r2SCAN meta-GGA run on MgHgS2 [Pmc21], at 300 K finished: phonon frequency at which cumulative κ_lat reaches 50% of the total = 57 1/cm, phonon frequency at which cumulative κ_lat reaches 90% of the total = 172 1/cm
r2SCAN meta-GGA run on γ-MnSe, T = 300 K finished: phonon frequency at which cumulative κ_lat reaches 50% of the total = 38 1/cm, phonon frequency at which cumulative κ_lat reaches 90% of the total = 79 1/cm
r2SCAN meta-GGA run on alpha-LaB₃O₆, T = 600 K finished: phonon frequency at which cumulative κ_lat reaches 50% of the total = 118 1/cm, phonon frequency at which cumulative κ_lat reaches 90% of the total = 771 1/cm
r2SCAN+rVV10 run on β-MgCl₂, T = 600 K finished: phonon frequency at which cumulative κ_lat reaches 50% of the total = 85 1/cm, phonon frequency at which cumulative κ_lat reaches 90% of the total = 176 1/cm
r2SCAN meta-GGA run on Li2EuSiO4 [P3121], at 300 K finished: phonon frequency at which cumulative κ_lat reaches 50% of the total = 54 1/cm, phonon frequency at which cumulative κ_lat reaches 90% of the total = 197 1/cm
r2SCAN meta-GGA run on rorisite (CaClF) [P4/nmm], at 300 K finished: phonon frequency at which cumulative κ_lat reaches 50% of the total = 106 1/cm, phonon frequency at which cumulative κ_lat reaches 90% of the total = 264 1/cm
r2SCAN meta-GGA run on Y₃CrS₆ [Pnnm], T = 300 K finished: phonon frequency at which cumulative κ_lat reaches 50% of the total = 63 1/cm, phonon frequency at which cumulative κ_lat reaches 90% of the total = 166 1/cm
r2SCAN meta-GGA run on Ba₃Ga₂Ge₄O₁₄ [P321], T = 600 K finished: phonon frequency at which cumulative κ_lat reaches 50% of the total = 50 1/cm, phonon frequency at which cumulative κ_lat reaches 90% of the total = 137 1/cm
r2SCAN+rVV10 run on Bi2Ge3Te6 [R3m], at 300 K finished: phonon frequency at which cumulative κ_lat reaches 50% of the total = 42 1/cm, phonon frequency at which cumulative κ_lat reaches 90% of the total = 103 1/cm
r2SCAN meta-GGA run on BaCu₄TiO(PO₄)₄ [P42₁2], T = 600 K finished: phonon frequency at which cumulative κ_lat reaches 50% of the total = 52 1/cm, phonon frequency at which cumulative κ_lat reaches 90% of the total = 281 1/cm
r2SCAN+rVV10 run on GaTe [R3m], T = 600 K finished: phonon frequency at which cumulative κ_lat reaches 50% of the total = 43 1/cm, phonon frequency at which cumulative κ_lat reaches 90% of the total = 75 1/cm
r2SCAN meta-GGA run on In2S3 [I41/amd], at 300 K finished: phonon frequency at which cumulative κ_lat reaches 50% of the total = 27 1/cm, phonon frequency at which cumulative κ_lat reaches 90% of the total = 77 1/cm
r2SCAN+U run on PbMnO(BO₃) [Pnma], T = 300 K finished: phonon frequency at which cumulative κ_lat reaches 50% of the total = 41 1/cm, phonon frequency at which cumulative κ_lat reaches 90% of the total = 231 1/cm
r2SCAN+rVV10 run on Er₆CoBr₁₀ [P1̄], T = 600 K finished: phonon frequency at which cumulative κ_lat reaches 50% of the total = 23 1/cm, phonon frequency at which cumulative κ_lat reaches 90% of the total = 62 1/cm
r2SCAN meta-GGA run on Cs₃P₆N₁₁ [P4₁32], T = 300 K finished: phonon frequency at which cumulative κ_lat reaches 50% of the total = 55 1/cm, phonon frequency at which cumulative κ_lat reaches 90% of the total = 435 1/cm
r2SCAN meta-GGA run on RhF₄ [Fdd2], T = 600 K finished: phonon frequency at which cumulative κ_lat reaches 50% of the total = 47 1/cm, phonon frequency at which cumulative κ_lat reaches 90% of the total = 100 1/cm
r2SCAN meta-GGA run on Gd₂W₂O₉ [P2₁/c], T = 300 K finished: phonon frequency at which cumulative κ_lat reaches 50% of the total = 47 1/cm, phonon frequency at which cumulative κ_lat reaches 90% of the total = 146 1/cm
r2SCAN meta-GGA run on Lu₂O₂(O₂) [C2/m], T = 300 K finished: phonon frequency at which cumulative κ_lat reaches 50% of the total = 74 1/cm, phonon frequency at which cumulative κ_lat reaches 90% of the total = 153 1/cm